According to r2SCAN+rVV10, Sb2Te2Se [P-3m1] has a cell volume V of 156.9 Å³ and a number of atoms in the cell of 5.
According to PET-OMAD-S (machine-learned potential), ordered MgGeSb0.5AsP0.5 [C2] has a volume of the conventional unit cell (16 atoms) of 405.1 Å³ and a volume per atom of 25.32 Å³.
At the GGA-PBEsol level, Mo7Ta [P4/mmm] shows a unit-cell volume of 124.6 Å³ and a number of formula units Z of 1.
According to GGA-PBEsol, HfPd5In4 [P4/mmm] has a unit cell volume (10 atoms) of 173.9 Å³.
According to r2SCAN+rVV10, Cr2InAs3 [P3] has a conventional cell volume (Z = 6) of 762.1 Å³.
According to r2SCAN+U, VRuO5 [Cmcm] has a unit cell volume (28 atoms) of 427.8 Å³.
At the r²SCAN level, diniobium nitride (Nb2N) [P42/mnm] shows a cell volume (Z = 2) of 82.12 Å³.
According to r²SCAN, Ga4IrBa [Pmma] has a cell volume of 254.8 Å³ and a number of formula units Z of 2.
At the r²SCAN level, YbRe3O12 [P63/m] shows a unit cell volume (Z = 2) of 522.6 Å³.
At the r²SCAN level, D019 Mg3Y [P63/mmc] shows a unit-cell volume of 199.6 Å³, a number of formula units Z of 2 and a volume per atom of 24.95 Å³.
According to r²SCAN, Li7P5 [I-42m] has a unit-cell volume (24 atoms) of 385.2 Å³ and a volume per atom of 16.05 Å³.
At the MACE-MPA-0 (a learned potential that was trained on PBE), at its own relaxed structure and not DFT's level, monoclinic cupric fluoride [P21/c] shows a conventional cell volume of 73.56 Å³ and a number of atoms in the cell of 6.
At the r²SCAN level, In6SbAs5 [P3m1] shows a volume of the unit cell (Z = 1) of 355.4 Å³.
According to GGA-PBEsol, ordered Zn0.2Mg0.8Se0.4Te0.6 [I-4m2] has a unit cell volume (20 atoms) of 585.2 Å³.
At the r²SCAN level, HfMoCN [P3m1] shows a unit cell volume of 44.64 Å³, a number of atoms in the cell of 4 and a volume per atom of 11.16 Å³.
At the GGA-PBE level, SnSi2Ge3 [I-4m2] shows a unit cell volume (Z = 2) of 292.1 Å³ and a volume per atom of 24.34 Å³.